Formula & Symmetry & Functional & Hull distance [meV per atom] & Crystal binding energy relative to isolated atoms [eV per atom] & N(E$_{F}$) [per eV per atom] & Band-structure Sommerfeld coefficient γ$_{band}$ [mJ/(mol K²)] & ρ$_{calc}$ [g/cm^3] \\
\hline
Al$_{3}$Mn$_{2}$Cr$_{4}$C$_{3}$ & C2/c & DFT (r2SCAN) & 8 & 4.65 & 0.28 & 7.8 & 5.28 \\